Computed values

Crystal, Symmetry, Theory, Result
Sn2ClF3, "P213, cubic", r2SCAN, vibrational entropy (50 K) 36.0 J/(mol K); vibrational entropy (100 K) 85.8 J/(mol K); vibrational entropy (200 K) 161.4 J/(mol K); vibrational entropy (298 K) 213.6 J/(mol K); vibrational entropy (600 K) 313.8 J/(mol K); vibrational entropy (1000 K) 388.8 J/(mol K)
Ga2Zn2La, "I4/mmm, tetragonal", r2SCAN, energy above hull 38 meV/atom; cohesive energy 3.06 eV/atom; states at Fermi level 0.32 per eV per atom; unenhanced Sommerfeld coefficient 3.75 mJ/(mol K²); density 6.96 g/cm³
CdPt4Co, "P4/mmm, tetragonal", PBEsol+DMFT, electronic heat capacity coefficient γ 86.04 mJ/(mol K²)
Pt4WMoSi6, "Pm, monoclinic", PBEsol+DMFT, electronic heat capacity coefficient γ 5.56 mJ/(mol K²)